First-principles data

HfReS2Se2 (space group P-3m1)
functional: rVV10
wavenumber of the lowest-lying optical phonon at the Brillouin zone centre (negative if imaginary): 26.46 1/cm

GaHfIr2 (space group I4/mmm), under biaxial strain of -2.4% in the (001) plane, other dimensions fixed
functional: PET-OMat-S (machine-learned potential)
wavenumber of the lowest-lying optical phonon at the Brillouin zone centre (negative if imaginary): 126.1 1/cm

La2O6PbSn (space group R3)
functional: HSE06
wavenumber of the lowest-lying optical phonon at the Brillouin zone centre (negative if imaginary): 82.80 1/cm

Zn2GeO4 (space group Cmmm), on the lattice of Zn2SnO4
functional: HSE06
wavenumber of the lowest-lying optical phonon at the Brillouin zone centre (negative if imaginary): -121.0 1/cm

Ga3AlBP5 (space group R3m)
functional: r²SCAN
wavenumber of the lowest-lying optical phonon at the Brillouin zone centre (negative if imaginary): 65.19 1/cm

Cu3Ti-type Cu3Sn, shear strain of +4.5% between the [010] and [100] directions
functional: HSE06
wavenumber of the lowest-lying optical phonon at the Brillouin zone centre (negative if imaginary): 87.87 1/cm

N2O2Pt (space group R-3m), under 1 GPa pressure
functional: r²SCAN+D3(BJ)
wavenumber of the lowest-lying optical phonon at the Brillouin zone centre (negative if imaginary): 67.33 1/cm

stannite Cu2ZnSiTe4 (space group I-42m), -0.75% uniaxial strain along [110]
functional: PBEsol
wavenumber of the lowest-lying optical phonon at the Brillouin zone centre (negative if imaginary): 52.02 1/cm

CaSSeY (space group R3m), shear strain of +3.6% between the [0001] and [1-100] directions
functional: PBEsol
wavenumber of the lowest-lying optical phonon at the Brillouin zone centre (negative if imaginary): 150.2 1/cm

Cr4TiV (space group F-43m), constrained to the TiTaCr4 lattice
functional: MACE-MPA-0 (machine-learned potential)
wavenumber of the lowest-lying optical phonon at the Brillouin zone centre (negative if imaginary): 146.1 1/cm

Nb8Ni3Ru (space group C2/m), -3% equibiaxial strain in (001)
functional: PBEsol
wavenumber of the lowest-lying optical phonon at the Brillouin zone centre (negative if imaginary): 79.19 1/cm

BMg3N3 (space group P6_3/m), under 12 GPa pressure
functional: r²SCAN
wavenumber of the lowest-lying optical phonon at the Brillouin zone centre (negative if imaginary): 262.0 1/cm
average lattice thermal conductivity at 300 K: 27.78 W/m·K
in-plane (⊥ c) lattice thermal conductivity at 300 K: 26.65 W/m·K
phonon thermal conductivity along the c-axis at 300 K: 30.03 W/m·K
isotropic average of the lattice thermal conductivity tensor at 300 K in the absence of isotopic disorder: 29.02 W/m·K